Calculated properties

titanium trialuminide (TiAl3) (I4/mmm), temp. 600 K by r²SCAN (remark: metallic, and in good metals electrons carry most of the heat; by r2SCAN, their part is 53 W/(m K) at 300 K; the lattice part leaves out scattering by electrons, so may be too high) => κL 13 W m-1 K-1, lattice contribution to thermal conductivity in the isotopically pure limit 13 W m-1 K-1, lattice thermal conductivity of a polycrystal with 100 nm grains 11 W m-1 K-1, lattice thermal diffusivity 4.9 mm²/s, CV per unit volume 2.56 MJ/(m³ K), heat-capacity-weighted anharmonic phonon linewidth as a percentage of frequency 0.94
La2CoAlO6 (R-3), temp. 600 K by r2SCAN+U => a-axis lattice thermal conductivity 2.6 W m-1 K-1, LTC along the b-axis 2.6 W m-1 K-1, κL along c 3.2 W m-1 K-1
zirconium nitride fluoride (ZrNF) (P21/c), temp. 600 K by r²SCAN => a-axis lattice thermal conductivity 2.4 W m-1 K-1, LTC along the b-axis 4.3 W m-1 K-1, κL along c 5.3 W m-1 K-1
Ba3Al2N4 (C2/c), at 600 K by r²SCAN => a-axis lattice thermal conductivity 0.98 W m-1 K-1, LTC along the b-axis 1.6 W m-1 K-1, κL along c 1.6 W m-1 K-1
tantalum dioxide (TaO2) (Pbca), temp. 600 K by r²SCAN => a-axis lattice thermal conductivity 5.0 W m-1 K-1, LTC along the b-axis 4.9 W m-1 K-1, κL along c 5.2 W m-1 K-1
YCu2O4 (C2/c), at 600 K by r²SCAN => a-axis lattice thermal conductivity 8.5 W m-1 K-1, LTC along the b-axis 8.9 W m-1 K-1, κL along c 8.6 W m-1 K-1
MgZnGeO4 (P4122), temp. 600 K by r²SCAN => κL 7.9 W m-1 K-1, lattice contribution to thermal conductivity in the isotopically pure limit 8.0 W m-1 K-1, lattice thermal conductivity of a polycrystal with 100 nm grains 5.2 W m-1 K-1, lattice thermal diffusivity 2.1 mm²/s, CV per unit volume 3.70 MJ/(m³ K), heat-capacity-weighted anharmonic phonon linewidth as a percentage of frequency 2.7
YCuW2O8 (P2/c), at 300 K by r²SCAN => a-axis lattice thermal conductivity 2.2 W m-1 K-1, LTC along the b-axis 1.1 W m-1 K-1, κL along c 1.5 W m-1 K-1
KBaPO4 (Pnma), at 300 K by r²SCAN => a-axis lattice thermal conductivity 1.2 W m-1 K-1, LTC along the b-axis 1.2 W m-1 K-1, κL along c 1.1 W m-1 K-1
Ca2GaNbO6 (P21/c), temp. 600 K by r²SCAN => a-axis lattice thermal conductivity 3.3 W m-1 K-1, LTC along the b-axis 3.0 W m-1 K-1, κL along c 3.3 W m-1 K-1
δ-manganese orthogermanate, temp. 600 K by r2SCAN+U => a-axis lattice thermal conductivity 3.8 W m-1 K-1, LTC along the b-axis 3.5 W m-1 K-1, κL along c 6.1 W m-1 K-1
K2MnTe2 (Ibam), temp. 300 K by r2SCAN+rVV10 => a-axis lattice thermal conductivity 0.93 W m-1 K-1, LTC along the b-axis 0.61 W m-1 K-1, κL along c 1.6 W m-1 K-1
ZrSiO4 (I41/amd), at 300 K by r²SCAN => κL 21 W m-1 K-1, lattice contribution to thermal conductivity in the isotopically pure limit 22 W m-1 K-1, lattice thermal conductivity of a polycrystal with 100 nm grains 13 W m-1 K-1, lattice thermal diffusivity 8.5 mm²/s, CV per unit volume 2.52 MJ/(m³ K), heat-capacity-weighted anharmonic phonon linewidth as a percentage of frequency 0.89; vs experimental value: thermal conductivity = 5.02 W/(m K) (zircon, ceramic, 298 K)
La2Cu2O5 (C2/m), temp. 600 K by r²SCAN => a-axis lattice thermal conductivity 2.7 W m-1 K-1, LTC along the b-axis 3.2 W m-1 K-1, κL along c 2.5 W m-1 K-1
MgFeCrO4 (Imma), temp. 600 K by r2SCAN+U => κL 14 W m-1 K-1, lattice contribution to thermal conductivity in the isotopically pure limit 14 W m-1 K-1, lattice thermal conductivity of a polycrystal with 100 nm grains 7.9 W m-1 K-1, lattice thermal diffusivity 3.8 mm²/s, CV per unit volume 3.59 MJ/(m³ K), heat-capacity-weighted anharmonic phonon linewidth as a percentage of frequency 2.1
IrSiS (P21/c), at 600 K by r²SCAN => a-axis lattice thermal conductivity 12 W m-1 K-1, LTC along the b-axis 15 W m-1 K-1, κL along c 13 W m-1 K-1